{"compound": "Ca2Ga2GeO7", "space_group": "P21", "system": "CB electrons", "method": "HSE06 + spin-orbit coupling", "Seebeck coefficient at 600 K and a carrier concentration of 1e+18 cm⁻³ [uV/K]": -467, "Seebeck coefficient at 600 K and a carrier concentration of 1e+19 cm⁻³ [uV/K]": -272, "Seebeck coefficient at 600 K and a carrier concentration of 1e+20 cm⁻³ [uV/K]": -106}
{"compound": "In(TeO3)Cl", "space_group": "P21/c", "system": "CB electrons", "method": "HSE06 + spin-orbit coupling", "Seebeck coefficient at 600 K and a carrier concentration of 1e+18 cm⁻³ [uV/K]": -648, "Seebeck coefficient at 600 K and a carrier concentration of 1e+19 cm⁻³ [uV/K]": -451, "Seebeck coefficient at 600 K and a carrier concentration of 1e+20 cm⁻³ [uV/K]": -264, "Seebeck coefficient at 600 K and a carrier concentration of 1e+21 cm⁻³ [uV/K]": -119}
{"compound": "Bi2S6O21", "space_group": "P-1", "system": "CB electrons", "method": "HSE06 + spin-orbit coupling", "remark": "The electrons are so heavy that they may hop rather than move in bands, which the calculation assumes", "Seebeck coefficient at 600 K and a carrier concentration of 1e+18 cm⁻³ [uV/K]": -723, "Seebeck coefficient at 600 K and a carrier concentration of 1e+19 cm⁻³ [uV/K]": -524, "Seebeck coefficient at 600 K and a carrier concentration of 1e+20 cm⁻³ [uV/K]": -325, "Seebeck coefficient at 600 K and a carrier concentration of 1e+21 cm⁻³ [uV/K]": -115}
{"compound": "ordered BeTe0.5Se0.5", "space_group": "I-42d", "system": "CB electrons", "method": "r²SCAN + spin-orbit coupling", "Seebeck coefficient at 600 K and a carrier concentration of 1e+18 cm⁻³ [uV/K]": -567, "Seebeck coefficient at 600 K and a carrier concentration of 1e+19 cm⁻³ [uV/K]": -370, "Seebeck coefficient at 600 K and a carrier concentration of 1e+20 cm⁻³ [uV/K]": -183, "Seebeck coefficient at 600 K and a carrier concentration of 1e+21 cm⁻³ [uV/K]": -54}
{"compound": "CsCa(CO3)F", "space_group": "P-62m", "system": "CB electrons", "method": "HSE06 + spin-orbit coupling", "Seebeck coefficient at 600 K and a carrier concentration of 1e+18 cm⁻³ [uV/K]": -507, "Seebeck coefficient at 600 K and a carrier concentration of 1e+19 cm⁻³ [uV/K]": -311, "Seebeck coefficient at 600 K and a carrier concentration of 1e+20 cm⁻³ [uV/K]": -134}
{"compound": "PdV2O6", "space_group": "C2/c", "system": "CB electrons", "method": "HSE06 + spin-orbit coupling", "Seebeck coefficient at 600 K and a carrier concentration of 1e+18 cm⁻³ [uV/K]": -688, "Seebeck coefficient at 600 K and a carrier concentration of 1e+19 cm⁻³ [uV/K]": -490, "Seebeck coefficient at 600 K and a carrier concentration of 1e+20 cm⁻³ [uV/K]": -296, "Seebeck coefficient at 600 K and a carrier concentration of 1e+21 cm⁻³ [uV/K]": -124}
{"compound": "ZnSnSbAs", "space_group": "R3m", "system": "electrons", "method": "r²SCAN + spin-orbit coupling", "remark": "The undoped crystal's own electrons and holes change the coefficient by 10 μV/K or more up to 10¹⁹ per cm³ at 300 K, up to 10¹⁹ at 600 K and up to 10²⁰ at 900 K, and the second set's often at heavier doping and lower temperature too. Those values hang on the overlap, and on giving electrons and holes the same relaxation time. r2SCAN can close a real gap. HSE06 gives these bands a gap of 0.24 eV", "Seebeck coefficient at 600 K and a carrier concentration of 1e+18 cm⁻³ [uV/K]": -67, "Seebeck coefficient at 600 K and a carrier concentration of 1e+19 cm⁻³ [uV/K]": -106, "Seebeck coefficient at 600 K and a carrier concentration of 1e+20 cm⁻³ [uV/K]": -119}
{"compound": "CaAu2GeSe4", "space_group": "I222", "system": "electrons", "method": "HSE06 + spin-orbit coupling", "Seebeck coefficient at 600 K and a carrier concentration of 1e+18 cm⁻³ [uV/K]": -509, "Seebeck coefficient at 600 K and a carrier concentration of 1e+19 cm⁻³ [uV/K]": -315, "Seebeck coefficient at 600 K and a carrier concentration of 1e+20 cm⁻³ [uV/K]": -146, "Seebeck coefficient at 600 K and a carrier concentration of 1e+21 cm⁻³ [uV/K]": -57}
{"compound": "ReGaSi", "space_group": "P4/nmm", "system": "p-type transport", "method": "r²SCAN + spin-orbit coupling", "remark": "The undoped crystal's own electrons and holes change the coefficient by 10 μV/K or more up to 10¹⁸ per cm³ at 300 K, up to 10¹⁹ at 600 K and up to 10²⁰ at 900 K, and the second set's often at heavier doping and lower temperature too. Those values hang on the gap, and on giving electrons and holes the same relaxation time. HSE06 gives these bands a gap of 0.63 eV", "Seebeck coefficient at 600 K and a carrier concentration of 1e+18 cm⁻³ [uV/K]": 63, "Seebeck coefficient at 600 K and a carrier concentration of 1e+19 cm⁻³ [uV/K]": 221, "Seebeck coefficient at 600 K and a carrier concentration of 1e+20 cm⁻³ [uV/K]": 158, "Seebeck coefficient at 600 K and a carrier concentration of 1e+21 cm⁻³ [uV/K]": 41}
{"compound": "ZnMoO4", "space_group": "C2/c", "system": "CB electrons", "method": "r²SCAN + spin-orbit coupling", "Seebeck coefficient at 600 K and a carrier concentration of 1e+18 cm⁻³ [uV/K]": -747, "Seebeck coefficient at 600 K and a carrier concentration of 1e+19 cm⁻³ [uV/K]": -549, "Seebeck coefficient at 600 K and a carrier concentration of 1e+20 cm⁻³ [uV/K]": -351, "Seebeck coefficient at 600 K and a carrier concentration of 1e+21 cm⁻³ [uV/K]": -160}
{"compound": "AgB4O6F", "space_group": "C2", "system": "CB electrons", "method": "HSE06 + spin-orbit coupling", "Seebeck coefficient at 600 K and a carrier concentration of 1e+18 cm⁻³ [uV/K]": -535, "Seebeck coefficient at 600 K and a carrier concentration of 1e+19 cm⁻³ [uV/K]": -338, "Seebeck coefficient at 600 K and a carrier concentration of 1e+20 cm⁻³ [uV/K]": -156, "Seebeck coefficient at 600 K and a carrier concentration of 1e+21 cm⁻³ [uV/K]": -41}
{"compound": "Cd2UO5", "space_group": "C2/c", "system": "CB electrons", "method": "HSE06 + spin-orbit coupling", "remark": "The electrons are so heavy that they may hop rather than move in bands, which the calculation assumes", "Seebeck coefficient at 600 K and a carrier concentration of 1e+18 cm⁻³ [uV/K]": -813, "Seebeck coefficient at 600 K and a carrier concentration of 1e+19 cm⁻³ [uV/K]": -614, "Seebeck coefficient at 600 K and a carrier concentration of 1e+20 cm⁻³ [uV/K]": -415, "Seebeck coefficient at 600 K and a carrier concentration of 1e+21 cm⁻³ [uV/K]": -212}
{"compound": "Ca4P2Se", "space_group": "Fd-3m", "system": "CB electrons", "method": "HSE06 + spin-orbit coupling", "Seebeck coefficient at 600 K and a carrier concentration of 1e+18 cm⁻³ [uV/K]": -480, "Seebeck coefficient at 600 K and a carrier concentration of 1e+19 cm⁻³ [uV/K]": -286, "Seebeck coefficient at 600 K and a carrier concentration of 1e+20 cm⁻³ [uV/K]": -117}
{"compound": "BaAgSF", "space_group": "P4/nmm", "system": "CB electrons", "method": "HSE06 + spin-orbit coupling", "Seebeck coefficient at 600 K and a carrier concentration of 1e+18 cm⁻³ [uV/K]": -469, "Seebeck coefficient at 600 K and a carrier concentration of 1e+19 cm⁻³ [uV/K]": -274, "Seebeck coefficient at 600 K and a carrier concentration of 1e+20 cm⁻³ [uV/K]": -109}
{"compound": "chalcopyrite MgSnP2", "system": "p-type transport", "method": "HSE06 + spin-orbit coupling", "Seebeck coefficient at 600 K and a carrier concentration of 1e+18 cm⁻³ [uV/K]": 648, "Seebeck coefficient at 600 K and a carrier concentration of 1e+19 cm⁻³ [uV/K]": 451, "Seebeck coefficient at 600 K and a carrier concentration of 1e+20 cm⁻³ [uV/K]": 266, "Seebeck coefficient at 600 K and a carrier concentration of 1e+21 cm⁻³ [uV/K]": 112}
{"compound": "InTe", "space_group": "R-3m", "system": "p-type transport", "method": "r²SCAN + spin-orbit coupling", "remark": "The undoped crystal's own electrons and holes change the coefficient by 10 μV/K or more up to 10¹⁸ per cm³ at 600 K and up to 10¹⁹ at 900 K, and the second set's often at heavier doping and lower temperature too. Those values hang on the gap, and on giving electrons and holes the same relaxation time. r2SCAN usually makes a gap too narrow. HSE06 gives these bands a gap of 0.84 eV", "Seebeck coefficient at 600 K and a carrier concentration of 1e+18 cm⁻³ [uV/K]": 432, "Seebeck coefficient at 600 K and a carrier concentration of 1e+19 cm⁻³ [uV/K]": 261, "Seebeck coefficient at 600 K and a carrier concentration of 1e+20 cm⁻³ [uV/K]": 105}
{"compound": "SnSe5", "space_group": "C2/m", "system": "CB electrons", "method": "HSE06 + spin-orbit coupling", "Seebeck coefficient at 600 K and a carrier concentration of 1e+18 cm⁻³ [uV/K]": -518, "Seebeck coefficient at 600 K and a carrier concentration of 1e+19 cm⁻³ [uV/K]": -326, "Seebeck coefficient at 600 K and a carrier concentration of 1e+20 cm⁻³ [uV/K]": -163, "Seebeck coefficient at 600 K and a carrier concentration of 1e+21 cm⁻³ [uV/K]": -53}
{"compound": "GaNbO4", "space_group": "I-4", "system": "holes", "method": "HSE06 + spin-orbit coupling", "remark": "The holes are so heavy that they may hop rather than move in bands, which the calculation assumes", "Seebeck coefficient at 600 K and a carrier concentration of 1e+18 cm⁻³ [uV/K]": 882, "Seebeck coefficient at 600 K and a carrier concentration of 1e+19 cm⁻³ [uV/K]": 684, "Seebeck coefficient at 600 K and a carrier concentration of 1e+20 cm⁻³ [uV/K]": 485, "Seebeck coefficient at 600 K and a carrier concentration of 1e+21 cm⁻³ [uV/K]": 286}
{"compound": "NaCuTiS3", "space_group": "Pnma", "system": "CB electrons", "method": "r²SCAN + spin-orbit coupling", "remark": "The undoped crystal's own electrons and holes change the coefficient by 10 μV/K or more up to 10¹⁸ per cm³ at 300 K, up to 10²⁰ at 600 K and up to 10²⁰ at 900 K, and the second set's often at heavier doping and lower temperature too. Those values, of which some even have their sign reversed, hang on the gap, and on giving electrons and holes the same relaxation time. r2SCAN usually makes a gap too narrow. HSE06 gives these bands a gap of 0.96 eV", "Seebeck coefficient at 600 K and a carrier concentration of 1e+18 cm⁻³ [uV/K]": 41, "Seebeck coefficient at 600 K and a carrier concentration of 1e+19 cm⁻³ [uV/K]": -39, "Seebeck coefficient at 600 K and a carrier concentration of 1e+20 cm⁻³ [uV/K]": -257, "Seebeck coefficient at 600 K and a carrier concentration of 1e+21 cm⁻³ [uV/K]": -102}
{"compound": "MgHgSe2", "space_group": "Pmn21", "system": "electrons", "method": "HSE06 + spin-orbit coupling", "Seebeck coefficient at 600 K and a carrier concentration of 1e+18 cm⁻³ [uV/K]": -333, "Seebeck coefficient at 600 K and a carrier concentration of 1e+19 cm⁻³ [uV/K]": -154, "Seebeck coefficient at 600 K and a carrier concentration of 1e+20 cm⁻³ [uV/K]": -49}
{"compound": "Sr2SnS4", "space_group": "Ama2", "system": "CB electrons", "method": "HSE06 + spin-orbit coupling", "Seebeck coefficient at 600 K and a carrier concentration of 1e+18 cm⁻³ [uV/K]": -490, "Seebeck coefficient at 600 K and a carrier concentration of 1e+19 cm⁻³ [uV/K]": -295, "Seebeck coefficient at 600 K and a carrier concentration of 1e+20 cm⁻³ [uV/K]": -128, "Seebeck coefficient at 600 K and a carrier concentration of 1e+21 cm⁻³ [uV/K]": -44}
{"compound": "BeCdSn2As4", "space_group": "I-4", "system": "p-type transport", "method": "r²SCAN + spin-orbit coupling", "remark": "The undoped crystal's own electrons and holes change the coefficient by 10 μV/K or more up to 10¹⁸ per cm³ at 600 K and up to 10¹⁹ at 900 K, and the second set's often at heavier doping and lower temperature too. Those values, of which some even have their sign reversed, hang on the gap, and on giving electrons and holes the same relaxation time. r2SCAN usually makes a gap too narrow. HSE06 gives these bands a gap of 0.77 eV", "Seebeck coefficient at 600 K and a carrier concentration of 1e+18 cm⁻³ [uV/K]": 468, "Seebeck coefficient at 600 K and a carrier concentration of 1e+19 cm⁻³ [uV/K]": 341, "Seebeck coefficient at 600 K and a carrier concentration of 1e+20 cm⁻³ [uV/K]": 180, "Seebeck coefficient at 600 K and a carrier concentration of 1e+21 cm⁻³ [uV/K]": 77}
{"compound": "Ca6GaN5", "space_group": "P63/mcm", "system": "p-type transport", "method": "r²SCAN + spin-orbit coupling", "remark": "The undoped crystal's own electrons and holes change the coefficient by 10 μV/K or more up to 10¹⁹ per cm³ at 900 K, and the second set's often at heavier doping and lower temperature too. Those values, of which some even have their sign reversed, hang on the gap, and on giving electrons and holes the same relaxation time. r2SCAN usually makes a gap too narrow", "Seebeck coefficient at 600 K and a carrier concentration of 1e+18 cm⁻³ [uV/K]": 795, "Seebeck coefficient at 600 K and a carrier concentration of 1e+19 cm⁻³ [uV/K]": 598, "Seebeck coefficient at 600 K and a carrier concentration of 1e+20 cm⁻³ [uV/K]": 401, "Seebeck coefficient at 600 K and a carrier concentration of 1e+21 cm⁻³ [uV/K]": 210}
{"compound": "Cu2CdO4", "space_group": "I41/a", "system": "p-type transport", "method": "r²SCAN + spin-orbit coupling", "remark": "The undoped crystal's own electrons and holes change the coefficient by 10 μV/K or more up to 10¹⁹ per cm³ at 600 K and up to 10²⁰ at 900 K, and the second set's often at heavier doping and lower temperature too. Those values, of which some even have their sign reversed, hang on the gap, and on giving electrons and holes the same relaxation time. r2SCAN usually makes a gap too narrow. HSE06 gives these bands a gap of 1.76 eV", "Seebeck coefficient at 600 K and a carrier concentration of 1e+18 cm⁻³ [uV/K]": -83, "Seebeck coefficient at 600 K and a carrier concentration of 1e+19 cm⁻³ [uV/K]": 486, "Seebeck coefficient at 600 K and a carrier concentration of 1e+20 cm⁻³ [uV/K]": 359, "Seebeck coefficient at 600 K and a carrier concentration of 1e+21 cm⁻³ [uV/K]": 175}
{"compound": "MgMoO4", "space_group": "I41/amd", "system": "holes", "method": "r²SCAN + spin-orbit coupling", "Seebeck coefficient at 600 K and a carrier concentration of 1e+18 cm⁻³ [uV/K]": 867, "Seebeck coefficient at 600 K and a carrier concentration of 1e+19 cm⁻³ [uV/K]": 668, "Seebeck coefficient at 600 K and a carrier concentration of 1e+20 cm⁻³ [uV/K]": 470, "Seebeck coefficient at 600 K and a carrier concentration of 1e+21 cm⁻³ [uV/K]": 272}
{"compound": "CaZn2Sb2", "space_group": "P-3m1", "system": "holes", "method": "r²SCAN + spin-orbit coupling", "remark": "The undoped crystal's own electrons and holes change the coefficient by 10 μV/K or more up to 10¹⁹ per cm³ at 300 K, up to 10¹⁹ at 600 K and up to 10²⁰ at 900 K, and the second set's often at heavier doping and lower temperature too. Those values, of which some even have their sign reversed, hang on the overlap, and on giving electrons and holes the same relaxation time. r2SCAN can close a real gap. HSE06 gives these bands a gap of 0.27 eV", "Seebeck coefficient at 600 K and a carrier concentration of 1e+18 cm⁻³ [uV/K]": -77, "Seebeck coefficient at 600 K and a carrier concentration of 1e+19 cm⁻³ [uV/K]": -27, "Seebeck coefficient at 600 K and a carrier concentration of 1e+20 cm⁻³ [uV/K]": 101}
{"compound": "Sr4V2O9", "space_group": "P-3c1", "system": "p-type transport", "method": "r²SCAN + spin-orbit coupling", "remark": "The holes are so heavy that they may hop rather than move in bands, which the calculation assumes", "Seebeck coefficient at 600 K and a carrier concentration of 1e+18 cm⁻³ [uV/K]": 834, "Seebeck coefficient at 600 K and a carrier concentration of 1e+19 cm⁻³ [uV/K]": 636, "Seebeck coefficient at 600 K and a carrier concentration of 1e+20 cm⁻³ [uV/K]": 437, "Seebeck coefficient at 600 K and a carrier concentration of 1e+21 cm⁻³ [uV/K]": 234}
{"compound": "TlF", "space_group": "Pbcm", "system": "CB electrons", "method": "HSE06 + spin-orbit coupling", "Seebeck coefficient at 600 K and a carrier concentration of 1e+18 cm⁻³ [uV/K]": -587, "Seebeck coefficient at 600 K and a carrier concentration of 1e+19 cm⁻³ [uV/K]": -390, "Seebeck coefficient at 600 K and a carrier concentration of 1e+20 cm⁻³ [uV/K]": -201, "Seebeck coefficient at 600 K and a carrier concentration of 1e+21 cm⁻³ [uV/K]": -60}
{"compound": "Sr3GaP3", "space_group": "Cmce", "system": "electrons", "method": "r²SCAN + spin-orbit coupling", "remark": "The undoped crystal's own electrons and holes change the coefficient by 10 μV/K or more up to 10¹⁸ per cm³ at 900 K, and the second set's often at heavier doping and lower temperature too. Those values hang on the gap, and on giving electrons and holes the same relaxation time. r2SCAN usually makes a gap too narrow. HSE06 gives these bands a gap of 1.37 eV", "Seebeck coefficient at 600 K and a carrier concentration of 1e+18 cm⁻³ [uV/K]": -512, "Seebeck coefficient at 600 K and a carrier concentration of 1e+19 cm⁻³ [uV/K]": -317, "Seebeck coefficient at 600 K and a carrier concentration of 1e+20 cm⁻³ [uV/K]": -145, "Seebeck coefficient at 600 K and a carrier concentration of 1e+21 cm⁻³ [uV/K]": -57}
{"compound": "NaYMgWO6", "space_group": "P21", "system": "p-type transport", "method": "r²SCAN + spin-orbit coupling", "remark": "The holes are so heavy that they may hop rather than move in bands, which the calculation assumes", "Seebeck coefficient at 600 K and a carrier concentration of 1e+18 cm⁻³ [uV/K]": 837, "Seebeck coefficient at 600 K and a carrier concentration of 1e+19 cm⁻³ [uV/K]": 639, "Seebeck coefficient at 600 K and a carrier concentration of 1e+20 cm⁻³ [uV/K]": 440, "Seebeck coefficient at 600 K and a carrier concentration of 1e+21 cm⁻³ [uV/K]": 243}
{"compound": "Sc3AlO6", "space_group": "R-3", "system": "CB electrons", "method": "r²SCAN + spin-orbit coupling", "Seebeck coefficient at 600 K and a carrier concentration of 1e+18 cm⁻³ [uV/K]": -787, "Seebeck coefficient at 600 K and a carrier concentration of 1e+19 cm⁻³ [uV/K]": -589, "Seebeck coefficient at 600 K and a carrier concentration of 1e+20 cm⁻³ [uV/K]": -393, "Seebeck coefficient at 600 K and a carrier concentration of 1e+21 cm⁻³ [uV/K]": -209}
{"compound": "ordered Hg0.5Zn0.5S", "space_group": "Cm", "system": "CB electrons", "method": "r²SCAN + spin-orbit coupling", "Seebeck coefficient at 600 K and a carrier concentration of 1e+18 cm⁻³ [uV/K]": -317, "Seebeck coefficient at 600 K and a carrier concentration of 1e+19 cm⁻³ [uV/K]": -143, "Seebeck coefficient at 600 K and a carrier concentration of 1e+20 cm⁻³ [uV/K]": -47}